Calculated properties

crystal, symmetry, method, result
La2CoPtO6, P21/c, r2SCAN+U, energy above hull 0.0 meV/atom; density 8.25 g/cm³; formation energy with spin-orbit coupling -2.484 eV/atom
BaLaSe2F, #129, r2SCAN+rVV10, energy above hull 115 meV/atom; cohesive energy 5.42 eV/atom; density 5.36 g/cm³
La3WN5, #140, r²SCAN, energy above hull 26 meV/atom; cohesive energy 6.29 eV/atom; density 7.82 g/cm³; formation energy with spin-orbit coupling -1.432 eV/atom
InICl2, #12, r2SCAN+rVV10, energy above hull 2 meV/atom; cohesive energy 2.86 eV/atom; density 4.22 g/cm³; formation energy with spin-orbit coupling -1.172 eV/atom